First-principles data

AlIr2HfSr (space group I-4m2, #119) | r2SCAN | volume of the conventional unit cell: 207.6 Å³ | number of formula units Z: 2 | volume per atom: 20.76 Å³